First-principles data

r²SCAN with HSE06 band edges predicts that V_B in Sr₆ScAl(BO₃)₆ [R3̄, #148] has an ε(+2/+1) − E_v of 0.81 eV, an E_c − ε(+2/+1) of 6.09 eV, an ε(+1/0) − E_v of 2.16 eV, a donor ionization energy (+1/0) of 4.73 eV, an acceptor ionization energy (0/-1) of 2.28 eV and an E_c − ε(0/-1) of 4.61 eV.

DFT-HSE06 predicts that Fe on Ac's site in AcSF [P4/nmm] has an ε(+1/0) − E_v of 0.21 eV, a donor ionization energy (+1/0) of 2.71 eV, an acceptor ionization energy (0/-1) of 0.93 eV and an E_c − ε(0/-1) of 1.99 eV.

r²SCAN+rVV10 with HSE06 band edges predicts that C on O's site in Te2SO7 [Pmn21] (site 2a at 0 0.36 0.22) (remark: The perfect crystal gains by a distortion that a defect or a carrier set off in another calculation, so it is probably unstable at 0 K, and these numbers are for the undistorted form) has an ε(+2/+1) − E_v of 2.05 eV, an E_c − ε(+2/+1) of 2.40 eV, an ε(+1/0) − E_v of 2.11 eV, a donor ionization energy (+1/0) of 2.34 eV, an acceptor ionization energy (0/-1) of 2.18 eV and an E_c − ε(0/-1) of 2.27 eV.

DFT-HSE06 gives Sᵢ in chalcopyrite CuAlS₂ (remark: further charges may be stable) an ε(0/-2) − E_v of 2.20 eV and an E_c − ε(0/-2) of 0.95 eV.

DFT-HSE06 predicts that Er on Ag's site in Ag3AsS4 [Pmn21] (site 2a at 0 0.15 0) (remark: further charges may be stable; 4f levels left out) has an ε(+2/0) − E_v of 1.02 eV and an E_c − ε(+2/0) of 0.55 eV.

DFT-HSE06 predicts that Cu vacancy in Cu2MgSiTeSe3 [Cm] has an acceptor ionization energy (0/-1) of 0.08 eV and an E_c − ε(0/-1) of 1.70 eV.

DFT-HSE06 predicts that Se_P in BaP₁₀ [Cmc2₁, #36] (Wyckoff site 4a, x = 0, y = 0.19, z = 0.58) (remark: further charges may be stable) has an ε(+1/-1) − E_v of 1.33 eV and an E_c − ε(+1/-1) of 0.61 eV.

DD-RSH-CAM predicts that Sb vacancy in BaBiSbO6 [P-31c] has an ε(+3/+1) − E_v of 2.89 eV, an E_c − ε(+3/+1) of 2.06 eV, an ε(+1/0) − E_v of 3.24 eV and a donor ionization energy (+1/0) of 1.71 eV.

r²SCAN with HSE06 band edges predicts that Sc on Hf's site in Ca2Al2Hf2O9 [Pbcn] has an acceptor ionization energy (0/-1) of 1.53 eV and an E_c − ε(0/-1) of 5.31 eV.

r²SCAN with HSE06 band edges gives Hᵢ in Y₄Ti₃GeO₁₄ [R3̄m, #166] an ε(+1/-1) − E_v of 3.51 eV and an E_c − ε(+1/-1) of 0.98 eV.

r²SCAN with HSE06 band edges predicts that Ga vacancy in GaAlF6 [R-3] has an ε(-2/-3) − E_v of 6.27 eV and an E_c − ε(-2/-3) of 2.66 eV.

DD-RSH-CAM gives Zr_Sr in Sr₂Zr₇O₁₆ [R3̄, #148] an ε(+2/0) − E_v of 5.20 eV and an E_c − ε(+2/0) of 1.62 eV.